DFT results

With r2SCAN with HSE06's shift, we obtain for melt-quenched amorphous Si–Al–P–Y–O (22.4 at.% Si, 4.1 at.% Al, 4.1 at.% P, 3.4 at.% Y and 66.1 at.% O) (remark: a learned potential made the glass) a calculated Tauc gap energy E$_T$ of 6.756 eV and a refractive index at a wavelength of 633 nm of 1.539. With optPBE-vdW, we obtain for TcBr$_3$ (technetium tribromide) [Pmmn] a DOS near E$_F$ (about ±0.4 eV) of 0.915 states/eV per atom. With r2SCAN+U, we obtain for Cs2BaV3F12 [C2/m] a cesium electric field gradient (V$_{zz}$) of -2.63 ×10²¹ V/m², an EFG asymmetry parameter η at the Cs site of 0.69, an abs(C$_Q$) for Cs of 0.218 MHz, a highest-frequency Cs NQR line of 0.044 MHz, a barium electric field gradient (V$_{zz}$) of -13.1 ×10²¹ V/m² and an EFG asymmetry parameter η at the Ba site of 0.60. Calculations on GaInZnSe$_4$ [I$\bar{4}$] with MACE-MPA-0 (machine-learned potential) yield an E$_f$ of -0.63 eV atom⁻¹. With r2SCAN, we obtain for the (221) facet of W$_5$Nb$_{11}$ [Pm$\bar{3}$m] an E$_{surf}$ of 2.83 J/m^2. Calculations on B$_2$Al$_2$P$_3$As [P3m1] with r2SCAN yield a calculated density of 3.047 g/cm3, a mean nearest-neighbor separation of 2.101 Å, a unit-cell edge length a of 3.559 Å, a unit-cell edge length c of 12.09 Å and a mean distance between the boron site and the 4 closest atoms of 2.115 Å. With HSE06, we obtain for Cr$_2$Li$_3$O$_5$ [P$\bar{1}$] a maximum absolute site-projected moment within Cr spheres of 2.40 μB. With PBEsol, we obtain for TiSi$_3$Ge$_4$ [Pm] a V/N of 19.1 Å^3/atom. Calculations on SrMg6Y [P4/mmm] (on the lattice of CaMg6Y) with r2SCAN yield a mean nearest-neighbor separation of 3.252 Å and a mean distance between the strontium site and the 12 closest atoms of 3.386 Å. Calculations on GaTeF [Pnnm] with r2SCAN+rVV10 yield a specific heat at constant volume at 298 K of 0.316 J g⁻¹ K⁻¹. With r2SCAN+U, we obtain for Sr4Fe3ReO12 [Im-3m] an average net Bader charge per Sr atom of 1.64 e, an average net Bader charge per Fe atom of 1.91 e, an average net Bader charge per Re atom of 3.08 e and an average net Bader charge per O atom of -1.28 e. Calculations on Zn$_2$Ta [P6$_3$/mmc] with r2SCAN yield an average linear coefficient of thermal expansion (CTE) at 1000 K of 11.0 ppm/K and an average linear coefficient of thermal expansion (CTE) at 1300 K of 11.1 ppm/K. With r2SCAN, we obtain for B$_3$NP$_2$ [Imm2] (+1.5% strain applied along the [010] axis) a V/N of 9.7 Å^3/atom. Calculations on K$_2$Pt(111) (Fm$\bar{3}$m) on top of MgPSe$_3$(0001) (R$\bar{3}$) with r2SCAN+rVV10 with HSE06 band edges yield a valence band offset E$_v$(K$_2$Pt) − E$_v$(MgPSe$_3$) of 2.34 eV and a conduction band offset E$_c$(K$_2$Pt) − E$_c$(MgPSe$_3$) of 1.16 eV. With r2SCAN, we obtain for α-pentalithium gallate a mean force-constant self-term for Li of 87 N/m, a mean force-constant self-term for Ga of 389 N/m and a mean force-constant self-term for O of 194 N/m. With HSE06, we obtain for TiLa$_2$Te$_4$Se [Pnma] a calculated minimum direct energy gap of 0.99 eV and a calculated SOC-corrected band gap of 0.75 eV.